DFT results

Hf3PtSe8 [P-3m1] by rev-vdW-DF2 -> unit cell volume 289.6 Å³, number of formula units Z 1
NiCo2CuAl2 [P-4m2] by PBEsol -> unit cell volume 166.2 Å³, number of formula units Z 2
HgTaS2 [P-6m2] by PBE -> unit cell volume (4 atoms) 95.56 Å³
Ba4Bi2Cd2O10(O2) [P1] by r2SCAN -> unit cell volume (Z = 1) 321.4 Å³